First-principles data

SevenNet-l3i5+D3(BJ) (machine-learned potential) run on CdMg4ZnTe6 [Cm] finished: unit cell volume = 781.5 Å³, number of formula units Z = 2
PBEsol run on tetragonal AuIn2SbTe2 [I-4m2] finished: volume of the unit cell = 400.1 Å³, number of formula units Z = 2
rigid-ion Morse (force field) run on MgSnO3 [Cmcm] finished: cell volume = 219.8 Å³, number of formula units Z = 4, volume per atom = 10.99 Å³
PBE run on trigonal ZrTiMo4N6 (zirconium titanium molybdenum nitride) [P-3m1] finished: unit cell volume = 125.2 Å³, number of formula units Z = 1, volume per atom = 10.43 Å³